Calculated properties

Calculations on tetragonal K<sub>2</sub>WCl<sub>4</sub>Br<sub>2</sub> (space group I4/m, tetragonal) with SG4 (remark: doubtful: the cells may be in different spin or electronic states, so their differences needn't come from the stated change) yield a density of states within about 0.4 eV of the Fermi level of 0.810 states/eV per atom.

Calculations on monoclinic NbMoAs<sub>4</sub> (space group P2/m, monoclinic) (superlattice with 1/1 periodicity) with GGA-PBEsol yield a density of states within about 0.4 eV of the Fermi level of 0.360 states/eV per atom.

Calculations on a neutral gallium-on-yttrium antisite defect (8-fold site) in hexagonal Y<sub>10</sub>Ga<sub>3</sub>As<sub>3</sub> (space group P-62m, hexagonal) (32-site supercell) with GGA-PBEsol yield a density of states within about 0.4 eV of the Fermi level of 0.757 states/eV per atom.

Calculations on trigonal InAl<sub>5</sub>P<sub>4</sub>Sb<sub>2</sub> (space group P3m1, trigonal) with AM05 yield a density of states within about 0.4 eV of the Fermi level of 0.116 states/eV per atom.